Simulation summary

* K2BiSbO4 (C2): r²SCAN static dielectric constant κ 11.4
* BaCaMgAsP (Cmc21), C on the P site (CP): DD-RSH-CAM E(0/−1) - E_VBM 0.84 eV, E_CBM - E(0/−1) 0.62 eV
* NbFeIrPt (I-4m2): r²SCAN μ_0M_s 0.56 T, P(E_F) -24 %
* 3R-CuRhO2, O-site vacancy (VO), in the growth regime where the defect forms most readily: r2SCAN with HSE06 band edges (remark: further charges may be stable) ΔE_f(q = +2) with the Fermi energy at the VBM 2.28 eV, ΔE_f(q = +1) with the Fermi energy at the VBM 1.76 eV, ΔE_f(q = 0) with the Fermi energy at the VBM 1.52 eV, ΔE_f(q = -1) with the Fermi energy at the VBM 3.41 eV